ZrTi3CrMn3Fe4 in Cm, #8 by r2SCAN meta-GGA => volume of the unit cell 338.9 Å³, number of atoms in the cell 24
RuWCN in P-6m2 by PET-OMat-S (machine-learned potential) => unit-cell volume (Z = 2) 82.31 Å³
NbSnBi in Fddd by r2SCAN meta-GGA => unit cell volume (Z = 16) 1125 Å³
Al3B5N8 in Cm, #8 by DFT-LDA => cell volume V (Z = 2) 353.6 Å³
FeS (ferrous sulfide) in P63/mmc, #194 by AM05 => cell volume V (Z = 2) 46.63 Å³, volume per atom 11.66 Å³
Pt3In in R-3m by HSE06 hybrid DFT => unit cell volume (hexagonal axes, 12 atoms) 192.8 Å³
HgCdTe2 in Pmc21, #26 by DFT-LDA => cell volume (8 atoms) 268.2 Å³
K4AgAuBi2 in C2/m by MACE-MPA-0 (machine-learned potential) => unit cell volume (16 atoms) 582.6 Å³
TlBaIO6 in P312, #149 by HSE06 hybrid DFT => unit cell volume (Z = 1) 149.9 Å³, volume per atom 16.66 Å³
AgSbTe2 (silver antimony telluride) in Cmmm, #65 by SOGGA => conventional cell volume (8 atoms) 209.2 Å³
ZrSnO4 in Cmmm, #65 by rigid-ion Morse (force field) => cell volume V 148.6 Å³, number of atoms in the cell 12, volume per atom 12.38 Å³
ScAgSeTe in R-3m, #166 by PET-OMat-S (machine-learned potential) => unit cell volume (hexagonal axes) 602.2 Å³, number of atoms in the cell 24, volume per atom 25.09 Å³
CoRh3 in Imm2, #44 by r2SCAN meta-GGA => volume of the unit cell (Z = 2) 105.8 Å³, volume per atom 13.23 Å³
GeI4 in C2/c by HSE06+D3 => unit cell volume 962.9 Å³, number of atoms in the cell 20
Sc3CoRh2Pt6 in C2/m, #12 by SOGGA11 => unit cell volume 371.9 Å³, number of atoms in the cell 24
Mg2Cd2HgSe5 in C2, #5 by PET-OMat-S+D3(BJ) (machine-learned potential) => cell volume (20 atoms) 553.0 Å³
ZrNiGe in Pnma by r²SCAN+rVV10 => cell volume (12 atoms) 184.8 Å³
Hf3NbRu2 in I-4m2, #119 by HISS => unit cell volume (Z = 4) 432.4 Å³
InTiPt6 in P4/mmm, #123 by DFT (PBEsol) => cell volume (8 atoms) 122.8 Å³
VMnGa5 in Cmmm, #65 by DFT (PBE) => conventional cell volume (Z = 4) 427.3 Å³
Lu3GaN in Pm-3m, #221 by SCAN => cell volume 94.64 Å³, number of formula units Z 1
MgScNiCu in F-43m, #216 by DFT (PBEsol) => cell volume (16 atoms) 240.7 Å³, volume per atom 15.05 Å³
SrH2PbO2BrCl in Cm by PBEsol+D3(BJ) => volume of the conventional unit cell (16 atoms) 276.1 Å³, volume per atom 17.26 Å³
AlB2-type MgB2 in P6/mmm by r²SCAN+rVV10 => cell volume 28.56 Å³, number of atoms in the cell 3